We ran r2SCAN+rVV10 on Ba3CeSe7 (space group Imm2, #44) and found that its CBM effective mass is 32.00 mₑ.

When Y2Ag3Al5 (space group Ibam, #72) is calculated with DFT (r2SCAN), the Im ε_inter at ħω = 0.5 eV is 70, the Im ε_inter at ħω = 0.75 eV is 41, the Im ε_inter at ħω = 1 eV is 28, the Im ε_inter at ħω = 1.25 eV is 18, the Im ε_inter at ħω = 1.5 eV is 14 and the Im ε_inter at ħω = 2 eV is 15.

When CuAuGaBO4 (space group I-4, #82) is calculated with r2SCAN+D4, the DOS near E_F (about ±0.2 eV) is 0.599 states/eV per atom.

We ran DFT (r2SCAN) on Ta2Ru3In (space group P4/mmm, #123) and found that its volume dependence of the magnetic moment, ∂ln m/∂ln V is 3.61 and its bulk modulus (K) is 224 GPa.